Simulation summary

* K3LuH2F4 (space group C2/m): DFT (PBEsol) cell volume 374.4 Å³, number of atoms in the cell 20
* AlTa(PO4)2(SO4) (space group Cc): r2SCAN meta-GGA cell volume (68 atoms) 901.0 Å³, volume per atom 13.25 Å³
* Ta$_{3}$SiBi$_{2}$ (space group P4/nmm): r²SCAN+rVV10 cell volume (Z = 2) 264.6 Å³, volume per atom 22.05 Å³
* RuAl$_{2}$ (space group I4/mmm): HSE06 hybrid DFT cell volume (6 atoms) 81.65 Å³
* La2IrAg (space group R-3m): DFT (PBEsol) cell volume (hexagonal axes) 332.2 Å³, number of formula units Z 3
* La$_{2}$Mn$_{2}$CGe$_{2}$ (space group C2/m): PET-OMat-S (machine-learned potential) cell volume (Z = 2) 263.0 Å³
* Tl3PbBi (space group C2/m): r²SCAN+rVV10 cell volume 608.4 Å³, number of atoms in the cell 20
* NiFe2I8 (space group C2/m): r²SCAN+U+rVV10 cell volume (Z = 2) 809.8 Å³
* Sn$_{2}$SSe (space group R$\bar{3}$m): PET-OMat-S (machine-learned potential) cell volume (hexagonal axes) 316.4 Å³, number of formula units Z 3
* Al$_{4}$GaN$_{3}$O$_{3}$ (space group Pmm2): MS0 cell volume (11 atoms) 126.7 Å³
* BaGdAgTe$_{2}$Se (space group Cmcm): r²SCAN+rVV10 cell volume (24 atoms) 727.0 Å³, volume per atom 30.29 Å³
* Ta$_{2}$S$_{5}$ (space group Pmm2): DFT (PBEsol) cell volume 307.5 Å³, number of atoms in the cell 14